First-principles data

crystal  space group  theory  result
beryllium (Be)  P6_3/mmc, no. 194  r2SCAN  highest vibration at Γ, without the longitudinal shift 981 cm⁻¹; lowest optical vibration 240 cm⁻¹; root-mean-square frequency of the vibrations 524 cm⁻¹
LiNbWO6  P3, no. 143  r2SCAN  highest vibration at Γ, without the longitudinal shift 939 cm⁻¹; strongest Raman line between 120 and 400 cm⁻¹ 231 cm⁻¹; scattering efficiency of the strongest Raman line between 120 and 400 cm⁻¹ 2371.1 10⁻⁹ per cm and steradian; scattering efficiency of all the Raman lines between 120 and 400 cm⁻¹, longitudinal ones aside 7027.7 10⁻⁹ per cm and steradian; share of the strongest Raman line between 120 and 400 cm⁻¹ in the spectrum's area 24 %
MgGa2Br8  P-3m1  r2SCAN+rVV10  highest vibration at Γ, without the longitudinal shift 326 cm⁻¹; frequency of the strongest Raman line 206 cm⁻¹; scattering efficiency of the strongest Raman line above 50 cm⁻¹ 428.9 10⁻⁹ per cm and steradian; scattering efficiency of all the Raman lines above 50 cm⁻¹, longitudinal ones aside 887.7 10⁻⁹ per cm and steradian; share of the strongest Raman line in the area of all above 50 cm⁻¹, longitudinal ones aside 48 %
CsF5  I4/mmm, no. 139  r2SCAN  highest vibration at Γ, without the longitudinal shift 677 cm⁻¹
TiWB4  Immm  r2SCAN  highest vibration at Γ, without the longitudinal shift 871 cm⁻¹; lowest optical vibration 178 cm⁻¹; root-mean-square frequency of the vibrations 545 cm⁻¹
potassium tetrabromoaluminate (KAlBr4)  P2_12_12_1, no. 19  r2SCAN  highest vibration at Γ, without the longitudinal shift 421 cm⁻¹; strongest Raman line between 120 and 400 cm⁻¹ 209 cm⁻¹; scattering efficiency of the strongest Raman line between 120 and 400 cm⁻¹ 110.2 10⁻⁹ per cm and steradian; scattering efficiency of all the Raman lines between 120 and 400 cm⁻¹, longitudinal ones aside 117.1 10⁻⁹ per cm and steradian; share of the strongest Raman line between 120 and 400 cm⁻¹ in the spectrum's area 43 %
K3WO3(PO4)  P3m1, no. 156  r2SCAN  highest vibration at Γ, without the longitudinal shift 1127 cm⁻¹; strongest Raman line between 120 and 400 cm⁻¹ 375 cm⁻¹; scattering efficiency of the strongest Raman line between 120 and 400 cm⁻¹ 36.6 10⁻⁹ per cm and steradian; scattering efficiency of all the Raman lines between 120 and 400 cm⁻¹, longitudinal ones aside 78.1 10⁻⁹ per cm and steradian; share of the strongest Raman line between 120 and 400 cm⁻¹ in the spectrum's area 10 %
Ta2WH2  I4/mmm, no. 139  r2SCAN  highest vibration at Γ, without the longitudinal shift 1272 cm⁻¹; lowest optical vibration 124 cm⁻¹; frequency of H with the other atoms held 1194 cm⁻¹
Sn2OF2  C2/m  r2SCAN+rVV10  highest vibration at Γ, without the longitudinal shift 638 cm⁻¹; strongest Raman line between 120 and 400 cm⁻¹ 208 cm⁻¹; scattering efficiency of the strongest Raman line between 120 and 400 cm⁻¹ 490.9 10⁻⁹ per cm and steradian; scattering efficiency of all the Raman lines between 120 and 400 cm⁻¹, longitudinal ones aside 1324.3 10⁻⁹ per cm and steradian; share of the strongest Raman line between 120 and 400 cm⁻¹ in the spectrum's area 22 %
HgSnF6  R-3  r2SCAN+rVV10  highest vibration at Γ, without the longitudinal shift 591 cm⁻¹; strongest Raman line between 120 and 400 cm⁻¹ 265 cm⁻¹; scattering efficiency of the strongest Raman line between 120 and 400 cm⁻¹ 41.5 10⁻⁹ per cm and steradian; scattering efficiency of all the Raman lines between 120 and 400 cm⁻¹, longitudinal ones aside 114.4 10⁻⁹ per cm and steradian; share of the strongest Raman line between 120 and 400 cm⁻¹ in the spectrum's area 21 %